Simulation summary

Mn₃Ta₂S₈ [Pbam, no. 55] by DFT (r2SCAN) -> total magnetic moment 9.00 μB/formula unit
In₂VO₅ [Pna2₁, no. 33] by r2SCAN+U (remark: the magnetic order is undecided) -> total spin moment per formula unit 1.00 μB
Sc2Au [Pnma] by DFT (r2SCAN) -> magnetic moment 0.00 μB per formula unit
TiMn₂Se₆ [P3̄m1, no. 164] by r2SCAN+rVV10 -> magnetic moment 6.03 μB/formula unit
BaCaIr4 [P-3m1] by DFT (r2SCAN) -> net moment 0.00 μB per formula unit
Mg₃Be₂Zr₂N₆ [R3̄m, no. 166] by DFT (PBEsol) -> total magnetic moment 0.00 μB per formula unit
LaThB₄C₂ [R3̄m, no. 166] by DFT (r2SCAN) -> magnetic moment 0.00 μB/formula unit
Ti₉Ta₁₁Ge₈C₁₆ [R3̄m, no. 166] by DFT (r2SCAN) -> magnetic moment per formula unit 0.00 μB
Ca3Zn3Sc2S9 [C2/c] by DFT (r2SCAN) -> net moment per formula unit 0.00 μB
ZnMn₃Te₄ [P3̄m1, no. 164] by DFT (PBE) (remark: other calculations of this phase find no net moment) -> magnetic moment 12.15 μB/formula unit
Rb₂CrI₅ [Cm, no. 8] by r2SCAN+U+rVV10 -> total spin moment 0.00 μB/formula unit
ScTi2N3 [P63/mmc] by DFT (r2SCAN) -> net magnetic moment 0.00 μB/formula unit
NiNbVO₆ [P1, no. 1] by DD-RSH-CAM (remark: another spin order may be lower) -> magnetic moment 2.00 μB/formula unit
SrCd₂P₂ [P3̄m1, no. 164] by r2SCAN+rVV10 -> net magnetic moment per formula unit 0.00 μB
Sr₃Co₂RhO₉ [C2, no. 5] by r2SCAN+U -> total spin moment 0.00 μB/formula unit
Co₂Ni₂Cu₃ [R3̄m, no. 166] by DFT (r2SCAN) (remark: another spin order may be lower) -> net magnetic moment 5.13 μB per formula unit
BaMnSbBi [I4/mmm, no. 139] by DFT (LDA) -> magnetic moment per formula unit 0.00 μB
MgZnSeS [R3m, no. 160] by hybrid DFT (HSE06) -> magnetic moment 0.00 μB/formula unit
K₃HgCd₂Sb₃ [P6̄2m, no. 189] by HSEsol -> total spin moment per formula unit 0.00 μB
Rb₂W₂O₇ [C2/c, no. 15] by DFT (r2SCAN) -> total spin moment per formula unit 0.00 μB
LiCaAuGe [F4̄3m, no. 216] by DFT (PBE) -> magnetic moment per formula unit 0.00 μB
MnFe₂NiO₆ [P1̄, no. 2] by PBE+U (remark: another spin order may be lower) -> net magnetic moment 1.0 μB per formula unit
Mo₃PdSe₈ [R3̄, no. 148] by DFT (LDA) (remark: another spin order may be lower) -> total spin moment per formula unit 3.06 μB
MgCoNi [Amm2, no. 38] by DFT (r2SCAN) -> net moment per formula unit 2.05 μB
orthorhombic Bi₂SiO₅ [Cmc2₁, no. 36] by r2SCAN+rVV10 -> net magnetic moment 0.00 μB/formula unit
Ca₂Ga(CN₂)₂N [P2₁, no. 4] by DFT (r2SCAN) -> total spin moment 0.00 μB per formula unit
NaCoO₂ [Pmmn, no. 59] by DFT (PBEsol) (remark: doubtful; another spin order may be lower) -> magnetic moment 0.73 μB per formula unit
Li₃Fe₂V₃O₈ [C2/m, no. 12] by r2SCAN+U (remark: the magnetic order is undecided) -> net moment per formula unit 6.00 μB
TaNb2N3 [P-6] by DFT (r2SCAN) -> total spin moment 0.00 μB per formula unit
Zr₉C₈Sb₂ [R3̄m, no. 166] by DFT (r2SCAN) -> total magnetic moment per formula unit 0.00 μB
TiMo₅HTe₈ [P3₁, no. 144] by DFT (r2SCAN) -> total spin moment per formula unit 0.00 μB
ScMnC [C2/m, no. 12] by DFT (r2SCAN) -> magnetic moment 0.00 μB/formula unit